r2SCAN+rVV10 run on Ge3TeSe2 (P3m1, #156) finished: unit cell volume = 145.6 Å³, number of formula units Z = 1, volume per atom = 24.27 Å³
PET-OMat-S (machine-learned potential) run on Ru4FeGa5 (P4/mmm, #123) finished: unit cell volume (Z = 1) = 137.2 Å³
PBE+D3(BJ) run on Sb2S3 (Pnma, #62) finished: unit cell volume = 468.1 Å³, number of atoms in the cell = 20
DFT (LDA) run on IrGe2 (Pnnm, #58) finished: unit cell volume = 100.9 Å³, number of formula units Z = 2
rev-vdW-DF2 run on alpha-LaS2 (P21/c, #14) finished: unit cell volume = 273.4 Å³, number of formula units Z = 4
DFT (r2SCAN) run on Ti6In6P2N (C2/m, #12) finished: unit cell volume (30 atoms) = 570.3 Å³
SevenNet-0 (machine-learned potential) run on Ni2O3 (R-3c) finished: unit cell volume (hexagonal axes) = 286.3 Å³, number of atoms in the cell = 30
MACE-MPA-0 (machine-learned potential) run on Zn6InO8 (Fm-3m) finished: unit cell volume = 868.0 Å³, number of atoms in the cell = 60
r2SCAN+rVV10 run on Mg2ZnSb6 (I4122) finished: unit cell volume (36 atoms) = 1064 Å³
DFT (PBE) run on RhCoCuNi (Cm, #8) finished: unit cell volume (32 atoms) = 389.1 Å³
DFT (r2SCAN) run on Zr3Pt2CuAl3 (P-62m) finished: unit cell volume = 156.4 Å³, number of atoms in the cell = 9
PET-OMat-S (machine-learned potential) run on LiFeZr2O6 (Amm2, #38) (remark: not the ground state) finished: unit cell volume (20 atoms) = 286.5 Å³